Calculated properties

## Ag2F6Tl [P21/c, No. 14]
r2SCAN meta-GGA results
unit-cell volume: 294.7 Å³
number of formula units Z: 2

## NbCu3 [P4/mmm]
DFT-LDA results
volume of the unit cell: 50.00 Å³
number of atoms in the cell: 4

## BaAg2SiSe4 [P3121]
r2SCAN+rVV10 results
conventional cell volume (24 atoms): 641.3 Å³

## Be4N4Zr [C2/c, No. 15]
r2SCAN meta-GGA results
unit-cell volume: 310.3 Å³
number of atoms in the cell: 36

## HfIrSi2 [Pmn21, No. 31]
DFT (PBE) results
unit cell volume: 123.2 Å³
number of formula units Z: 2

## benitoite (BaO9Si3Ti)
DFT (PBEsol) results
cell volume V (Z = 2): 378.1 Å³

## Br8CaSr3 [I4/mmm, No. 139]
SOGGA results
volume of the unit cell: 755.0 Å³
number of formula units Z: 2
volume per atom: 31.46 Å³

## C4HfSn2Ti [P3m1, No. 156]
DFT (PBEsol) results
volume of the conventional unit cell: 121.1 Å³
number of formula units Z: 1

## Cs2SeF2Br3Cl [Fmm2]
r2SCAN+D3(BJ)-ATM results
cell volume: 1123 Å³
number of formula units Z: 4

## AlCoNiTi [Pmmm, No. 47]
revPBE results
conventional cell volume (4 atoms): 51.58 Å³

## CV2 [P-3m1, No. 164]
r2SCAN meta-GGA results
unit cell volume (3 atoms): 32.35 Å³

## ordered AgTa0.5Nb0.5O3 [R3, No. 146]
DFT (PBE) results
cell volume V (hexagonal axes): 376.6 Å³
number of atoms in the cell: 30